Compound, Symmetry, Functional, Remark, Net moment [μB/formula unit]
LaBi2, Pnnm, r2SCAN+rVV10, -, 0.00
monoclinic Ce2Th3PuP6, "C2/m, monoclinic", r²SCAN, -, 3.5
orthorhombic Mo2MnB4, "Immm, orthorhombic", r²SCAN, -, 0.00
hexagonal GaVTe4, "P-6m2, hexagonal", r²SCAN, doubtful: the cell's symmetry or starting geometry may have kept it from a lower structure; another spin order may be lower, 0.95
orthorhombic Lu2B3, "Cmcm, orthorhombic", r²SCAN, -, 0.00
rhombohedral Al2TeSe, "R3m, rhombohedral", r2SCAN+rVV10, -, 0.00
LiMnP, Pnma, r²SCAN, -, 0.00
rock-salt MgS, Fm-3m, r2SCAN+rVV10, -, 0.00
Li6Pu2O7, P-1, r²SCAN, -, 0.00
Na2W4O13, P-1, r²SCAN, -, 0.00
tetragonal Ta2WCo12, "I4/m, tetragonal", PBEsol, another spin order may be lower, 10.27
BaMgAsF, P4/nmm, HSE06, -, 0.00
ilmenite-type MnSnO3, -, MS2, -, 0.00
monoclinic FeCo2Mn, "C2/m, monoclinic", PBEsol, another spin order may be lower, 8.09
MnB2, P6/mmm, rVV10+SOC, -, 0.00
tetragonal ZrMnPd6, "P4/mmm, tetragonal", r²SCAN, -, 0.00
tetragonal CoGe2, "I4/mcm, tetragonal", r²SCAN, the magnetic order is undecided, 0.00
LaIrSi3, I4mm, r²SCAN, -, 0.00
LiFe2Si, Fm-3m, PBEsol, another spin order may be lower, 2.36
orthorhombic HfSi, "Cmcm, orthorhombic", r²SCAN, -, 0.00
orthorhombic FeNiCdZn, "Pmm2, orthorhombic", revPBE, another spin order may be lower, 3.06
trigonal CdZnSnSbAsTe, "P3m1, trigonal", r2SCAN+rVV10, -, 0.00
tetragonal BaIn6Sn, "P4/mmm, tetragonal", r²SCAN, -, 0.00
tetragonal Mg2HgCdTe4, "I-42m, tetragonal", r2SCAN+rVV10, -, 0.00